omega-Ti, pressurized to 4 GPa by PET-OMat-S (machine-learned potential) -> lowest zone-center optical phonon frequency (negative if imaginary) 104.7 1/cm
VWC in Pmn2₁, #31 by PBEsol -> lowest zone-center optical phonon frequency (negative if imaginary) 138.1 1/cm, electron-phonon coupling constant λ 0.381, electronic mean free path at T = 300 K 5.791 nm